Computed values

With RPBE, we obtain for corundum-type V2O3 [R-3c] a formation energy of -2.11 eV atom⁻¹. In the lab, it shows a formation enthalpy of -1218.8 kJ/mol (hexagonal, 298 K).
With WC, we obtain for Mg3Ag2Ga9(100) surface [C2/m] (slab thickness = 12.0 Å) (remark: doubtful: it includes the strain energy of another functional's geometry) a surface energy per unit area of 0.84 J m-2.